{"compound": "BiOF", "space_group": "#62", "method": "r²SCAN+rVV10", "electron effective mass [m0]": 0.93}
{"compound": "Mg₂RuH₆", "space_group": "#225", "system": "at 12 GPa", "method": "MS2", "electron effective mass [m0]": 0.75}
{"compound": "Ca₂PbO₄", "space_group": "#139", "method": "DFT-HSE06", "electron effective mass [m0]": 0.40}
{"compound": "Al₂STe₂", "space_group": "#44", "method": "DFT-HSE06", "electron effective mass [m0]": 0.35}
{"compound": "CsLi₂VO₄", "space_group": "#121", "method": "MS2", "electron effective mass [m0]": 3.14}
{"compound": "Zn₂SiGeSe₆", "space_group": "#146", "method": "r²SCAN+D3(BJ)", "electron effective mass [m0]": 0.10}
{"compound": "SrNdAl₃O₇", "space_group": "#35", "method": "DFT-r2SCAN", "electron effective mass [m0]": 0.50}
{"compound": "matlockite-type BaClF", "space_group": "P4/nmm", "method": "DFT-r2SCAN", "electron effective mass [m0]": 0.56}